DFT results

Formula, Theory, Result
R-3c Al2O3(01-12)/P3_221 SiO2(01-11) junction, r2SCAN+rVV10, smallest cross-interface atomic separation 1.65 angstrom
Fd-3m YIr2(100)/R-3m SnSb2Te4(0001) junction, r2SCAN+rVV10, smallest cross-interface atomic separation 2.62 angstrom; interface dipole Δ -1.10 eV
Fd-3m TiW(100) [bcc (100)]/P-31m CdAs2O6(10-12) junction, r2SCAN+rVV10, smallest cross-interface atomic separation 1.80 angstrom; interface dipole Δ -1.11 eV
I4/m Nb5Te4(100)/C2/m As2Te3(001) junction, r2SCAN+rVV10, smallest cross-interface atomic separation 2.66 angstrom; interface dipole Δ -0.47 eV
P6_3/mmc Ti2InN(0001)/P-4m2 Si3Ge(112) [diamond structure (110)] junction, r2SCAN+rVV10, smallest cross-interface atomic separation 2.43 angstrom; interface dipole Δ 0.300 eV
P3121 BiPO4(10-10) on I41/a ZrGeO4(112), r2SCAN+rVV10, smallest cross-interface atomic separation 2.11 angstrom
"P4/mbm Hf3Si2(110)/P4_2/nmc ZrO2(101) junction, fit 3", r2SCAN+rVV10, smallest cross-interface atomic separation 1.98 angstrom; interface dipole Δ 0.647 eV
Pm-3m NbIr3(100) on P4/nmm WO3(001), r2SCAN+rVV10, smallest cross-interface atomic separation 2.17 angstrom; interface dipole Δ -0.92 eV
I4_1md NbP(101)/F-43m CdSe(110) junction, r2SCAN+rVV10, smallest cross-interface atomic separation 2.58 angstrom; interface dipole Δ 0.06 eV
Im-3m Nb(111)/Fm-3m Na2Se(111) junction, r2SCAN+rVV10, smallest cross-interface atomic separation 2.73 angstrom; interface dipole Δ 2.23 eV
P4/nmm PbClF(001) on Pn-3m Cu2O(110), r2SCAN+rVV10, smallest cross-interface atomic separation 2.18 angstrom
P6422 TaSi2(10-10) on P-31m Li2ZrF6(10-11), r2SCAN+rVV10, smallest cross-interface atomic separation 2.08 angstrom; interface dipole Δ 0.24 eV
Fd-3m YNi2(110)/Pm-3m SrTiO3(110) junction, r2SCAN+rVV10, smallest cross-interface atomic separation 1.86 angstrom; interface dipole Δ -0.352 eV
P6_3/mmc Co(0001)/Fm-3m SrCl2(111) junction, r2SCAN+rVV10, smallest cross-interface atomic separation 2.61 angstrom; interface dipole Δ 1.21 eV
"Pm-3m FeNi3(110) on Fm-3m CaO(100), fit 2", r2SCAN+rVV10, smallest cross-interface atomic separation 2.03 angstrom; interface dipole Δ 2.73 eV
P63/mmc Sr(10-11) on I4mm Pb2ZrTiO6(110) [perovskite (100)], r2SCAN+rVV10, smallest cross-interface atomic separation 2.51 angstrom